Simulation summary

At the DFT (r2SCAN) level, Pd3Ag4Au [Immm] shows an absorption of a small sphere in water (400 to 700 nm) of 24 μm²/μm³ and an absorption of a small sphere in water (700 to 1350 nm) of 5.2 μm²/μm³.
At the r²SCAN + spin-orbit coupling level, holes in Mg2V2O7 (magnesium pyrovanadate) [No. 15] (remark: The holes are so heavy that they may hop rather than move in bands, which the calculation assumes) shows a highest power factor over relaxation time (300 K) of 7.5 ×10¹⁰ W/(m K² s).